Calculated properties

* TiSiNbGe3 in C2, neutral vacancy on the germanium sublattice (VGe) (next to 6 Ge, 2 Nb, 3 Si and 3 Ti), 36-atom simulation cell, with respect to the elemental phases: HSE06 (remark: doubtful: it includes the strain energy of another functional's geometry) defect formation energy 1.53 eV
* ZrTi2Fe3 in P4/mmm, neutral vacancy on the iron sublattice (VFe) (next to 6 Fe, 4 Ti and 4 Zr), 54-atom simulation cell, with respect to the elemental phases: AM05 (remark: doubtful: it includes the strain energy of another functional's geometry) defect formation energy 1.48 eV
* Ca9Sn3O2 in P-3m1, neutral vacancy on the oxygen sublattice (VO), 28-atom simulation cell, with respect to the elemental phases: PBEsol defect formation energy 6.63 eV
* GeSi11 in P31m, neutral vacancy on the silicon sublattice (VSi) (site 1 of 5), in the germanium-rich limit, using a cell of 36 atoms: PBEsol defect formation energy 3.34 eV
* TiTaO4 in P2_1/c, neutral tantalum-on-titanium antisite (TaTi), 36-atom simulation cell, with respect to the elemental phases: r2SCAN+D3(BJ) (remark: doubtful: it includes the strain energy of another functional's geometry) defect formation energy 1.88 eV
* sodalite-type Ca4Al6O12Te, neutral vacancy on the aluminum sublattice (VAl), Al-rich regime: r2SCAN defect formation energy 12.91 eV
* HfV2P in Cmcm, neutral vacancy on the phosphorus sublattice (v_P), 24-atom simulation cell, with respect to the elemental phases: r2SCAN defect formation energy 5.65 eV
* Pt5Pd2Zn in C2/m, neutral vacancy on the palladium sublattice (VPd), 32-atom simulation cell, with respect to the elemental phases: PBEsol defect formation energy 1.55 eV
* beta-CoSn3, neutral vacancy on the tin sublattice (VSn), at (0.2, 0.05, 0.04), Wyckoff 32g, in the Sn-rich regime: r2SCAN defect formation energy 0.96 eV
* Nb3Se2, neutral Se vacancy in a sheet, 45-atom cell, Nb-rich: PBEsol defect formation energy 1.11 eV
* PbCd3S4 in Pm, neutral cadmium-on-lead antisite (CdPb), 32-atom simulation cell, with respect to the elemental phases: r2SCAN+rVV10 defect formation energy -0.68 eV
* Ta2Ge in I4/mcm, neutral vacancy on the germanium sublattice (VGe), in the tantalum-rich limit, using a cell of 24 atoms: OFR2 (remark: doubtful: it includes the strain energy of another functional's geometry) defect formation energy 1.29 eV
* Zr3TeO8 in P-1, neutral vacancy on the oxygen sublattice (VO), O-rich regime: r2SCAN defect formation energy 3.76 eV
* MoGa3 in P4_2/mnm, neutral gallium-on-molybdenum antisite (GaMo), in the gallium-rich limit, using a cell of 32 atoms: PET-OMAD-S (machine-learned potential) defect formation energy 0.29 eV
* Ga6As5Sb in Pm, neutral vacancy on the arsenic sublattice (VAs) (site 2 of 5), 48-atom simulation cell, with respect to the elemental phases: SOGGA (remark: doubtful: it includes the strain energy of another functional's geometry) defect formation energy 3.05 eV
* In6Se3S2 in C2/m, neutral vacancy on the indium sublattice (VIn) (next to 3 S), 33-atom simulation cell, with respect to the elemental phases: LDA (remark: doubtful: it includes the strain energy of another functional's geometry) defect formation energy 0.74 eV
* Ba6PN2 in P-1, neutral Ba vacancy (next to 2 N and 1 P), 36-atom cell, from the pure elements: MACE-MPA-0 (machine-learned potential) (remark: doubtful: it relaxed to a cell whose proportions differ from the given one's by over 8%) defect formation energy 0.96 eV
* ZrRuAl in Cmcm, neutral Ru vacancy, 36-atom cell, from the pure elements: HSE06 (remark: doubtful: it includes the strain energy of another functional's geometry) defect formation energy 2.64 eV
* CaCu2P2 in P4/nmm, neutral vacancy on the copper sublattice (VCu) (4-fold site), 30-atom simulation cell, with respect to the elemental phases: PBEsol defect formation energy 1.03 eV
* In4Ga2As5Sb in P1, neutral vacancy on the arsenic sublattice (VAs) (site 1 of 5), 24-atom simulation cell, with respect to the elemental phases: PET-OMat-S (machine-learned potential) defect formation energy 2.19 eV
* Rb2Te5 in C2/m, neutral vacancy on the tellurium sublattice (VTe) (3-fold site), in the rubidium-rich limit, using a cell of 28 atoms: PET-OMAD-S (machine-learned potential) defect formation energy 0.02 eV
* Rb2ThCl2I4 in C2/m, neutral vacancy on the iodine sublattice (VI), 36-atom simulation cell, with respect to the elemental phases: r2SCAN+rVV10 (remark: doubtful: it includes the strain energy of another functional's geometry) defect formation energy 3.78 eV
* Sc2Cr4Si5 in Ibam, neutral vacancy on the scandium sublattice (VSc), Sc-rich regime: r2SCAN defect formation energy 2.67 eV
* Ba2CaAg2S4 in C2/m, neutral Ca vacancy, 36-atom cell, from the pure elements: MS1 (remark: doubtful: it includes the strain energy of another functional's geometry) defect formation energy 6.17 eV
* ScIn2Al2N5 in Cm, neutral vacancy on the indium sublattice (VIn) (site 1 of 2), 30-atom simulation cell, with respect to the elemental phases: LDA (remark: doubtful: it includes the strain energy of another functional's geometry) defect formation energy 4.51 eV
* eta-TiNi3, neutral vacancy on the nickel sublattice (VNi), at (0.5, 0, 0), Wyckoff 6g, in the Ni-rich regime: r2SCAN defect formation energy 1.93 eV
* Ga8P5As3 in R3m, neutral vacancy on the phosphorus sublattice (VP) (site 4 of 5), 48-atom simulation cell, with respect to the elemental phases: PET-MAD-S 1.6 (machine-learned potential) defect formation energy 3.68 eV
* Sr2YGaTe5 in Cmc2_1, neutral vacancy on the yttrium sublattice (VY), Y-rich regime: r2SCAN+rVV10 defect formation energy 6.42 eV
* ZnMn3O7 in R-3, neutral vacancy on the oxygen sublattice (VO), O-rich regime: r2SCAN defect formation energy 3.23 eV
* Cd7STe6 in R3m, neutral Te vacancy (site 6 of 6), 42-atom cell, from the pure elements: mBEEF (remark: doubtful: it includes the strain energy of another functional's geometry) defect formation energy 2.53 eV
* YRhPt in Imma, neutral Pt vacancy, 36-atom cell, from the pure elements: PET-OMat-S (machine-learned potential) defect formation energy 2.71 eV
* Ba2Zn3In2 in C2/m, neutral vacancy on the barium sublattice (VBa), 28-atom simulation cell, with respect to the elemental phases: PBEsol defect formation energy 2.59 eV